First-principles data

Compound & Space group & Case & Functional & Harmonic heat capacity at 298 K by r2SCAN [J/(mol K)] \\
\hline
Sn$_{16}$Pd$_{17}$Hf$_{17}$H$_{4}$ & I-4 & element: Sn & r2SCAN, harmonic, at constant volume & 1242 \\
SnPbCa$_{2}$Se$_{4}$ & Cmmm & - & r2SCAN+rVV10, harmonic, at constant volume & 193.6 \\
Sr$_{2}$AlNbO$_{6}$ (strontium aluminum niobate) & Fm-3m & - & r2SCAN, harmonic, at constant volume & 192 \\
Cu$_{3}$TlS$_{2}$ & P-3m1 & element: Tl & r2SCAN, harmonic, at constant volume & 138.6 \\
ReGdH$_{9}$ & P-6m2 & element: H & r2SCAN, harmonic, at constant volume & 106 \\
TcNb & Pm-3m & - & r2SCAN, harmonic, at constant volume & 46.2 \\
MgCa$_{3}$Li$_{8}$F$_{16}$ & P4mm & - & r2SCAN, harmonic, at constant volume & 574 \\
Mg$_{5}$N$_{2}$TeCl$_{2}$ & I4/mmm & - & r2SCAN+rVV10, harmonic, at constant volume & 212 \\
NiLaGe$_{3}$ & I4mm & - & r2SCAN, harmonic, at constant volume & 118.5 \\
Sb$_{2}$TeI$_{2}$O$_{15}$ & R3c & element: Sb & r2SCAN+rVV10, harmonic, at constant volume & 354 \\
Ca$_{4}$SeS$_{3}$ & Cmmm & - & r2SCAN+rVV10, harmonic, at constant volume & 184.8 \\
Na2Be2AsP & P-6m2 & - & r2SCAN, harmonic, at constant volume & 124.2 \\
Re$_{4}$LaGe$_{2}$ & I4$_{1}$/amd & element: Ge & r2SCAN, harmonic, at constant volume & 165.2 \\
SnPt$_{5}$P & P4/mmm & - & r2SCAN, harmonic, at constant volume & 167.3 \\
Hf$_{2}$Ba$_{3}$O$_{7}$ & I4/mmm & - & r2SCAN, harmonic, at constant volume & 254 \\
CsRb2Ag3Bi2 & R3m & element: Rb & r2SCAN, harmonic, at constant volume & 197.6 \\